First-principles data

When MoSiO$_5$ (P4/n, no. 85) is calculated with r2SCAN+U+rVV10, the unit-cell volume (14 atoms) is 164.6 Å³ and the volume per atom is 11.76 Å³.
We ran r2SCAN+rVV10 on Cd$_2$MgTe$_3$ (Cc, no. 9) and found that its unit-cell volume is 820.1 Å³ and its number of atoms in the cell is 24.
We ran PET-MAD-S 1.6 (machine-learned potential) on AlZn$_7$ (Fm$\bar{3}$m, no. 225) and found that its unit-cell volume is 465.6 Å³, its number of formula units Z is 4 and its volume per atom is 14.55 Å³.
When Bi$_2$SnPt$_3$ (P6$_3$/mmc, no. 194) is calculated with r2SCAN+rVV10, the unit-cell volume is 261.8 Å³, the number of formula units Z is 2 and the volume per atom is 21.82 Å³.
When Mn$_3$CdS$_4$ (Pmn2$_1$, no. 31) is calculated with r2SCAN+rVV10, the unit-cell volume (Z = 2) is 353.6 Å³.
When PbHgAg$_2$S$_2$Te$_2$ (Fmm2, no. 42) is calculated with LDA, the unit-cell volume (Z = 4) is 899.6 Å³.
When Pd2Ni5 (C2/m) is calculated with PET-OMat-S (machine-learned potential), the unit-cell volume (Z = 2) is 170.6 Å³.
We ran MACE-MPA-0 (machine-learned potential) on Pb2Lu2O5 (P4/mmm) and found that its unit-cell volume is 147.4 Å³, its number of formula units Z is 1 and its volume per atom is 16.38 Å³.